Computed values

At the MACE-MPA-0 (machine-learned potential) level, Sr<sub>6</sub>ZnAl (Fmmm, orthorhombic) shows a volume of the conventional unit cell of 1336 Å³, a number of formula units Z of 4 and a volume per atom of 41.75 Å³. At the HSE06 level, Cu2ZnSiSeS3 (Cm) shows a unit cell volume of 304.5 Å³ and a number of formula units Z of 2. According to PBEsol, Au2GaAl3 (Pmmm) (remark: doubtful: it relaxed to a cell whose proportions differ from the given one's by over 8%) has a unit cell volume of 112.8 Å³ and a number of formula units Z of 1. According to optB88-vdW, InBr<sub>2</sub>Cl (C2, monoclinic) has a volume of the unit cell (Z = 4) of 466.1 Å³. According to r2SCAN, PbB<sub>2</sub>S<sub>4</sub> (Cccm, orthorhombic) has a unit cell volume of 543.2 Å³ and a number of atoms in the cell of 28. According to PBEsol, Ta2WCN2 (Pm) has a cell volume V (6 atoms) of 66.88 Å³. According to HSE06, Zr<sub>5</sub>Ge<sub>3</sub> (P6<sub>3</sub>/mcm, hexagonal) has a unit cell volume of 315.4 Å³ and a number of formula units Z of 2. According to r2SCAN+rVV10, KPu<sub>4</sub>Cl<sub>12</sub> (Im-3, cubic) has a volume of the unit cell of 1098 Å³ and a number of atoms in the cell of 34. According to r2SCAN+U+rVV10, Mn<sub>4</sub>NCl<sub>5</sub> (R3, rhombohedral) has a unit cell volume (hexagonal axes) of 610.5 Å³ and a number of formula units Z of 3. At the r2SCAN level, ScNiBN (P4/nmm, tetragonal) shows a unit cell volume (8 atoms) of 80.24 Å³. At the r2SCAN+rVV10 level, Na<sub>2</sub>Ba<sub>4</sub>C<sub>12</sub>H<sub>7</sub> (P3m1, trigonal) shows a unit cell volume (25 atoms) of 365.5 Å³. At the AM05 level, cubic Laves phase ZrV<sub>2</sub> shows a unit cell volume (Z = 8) of 385.1 Å³.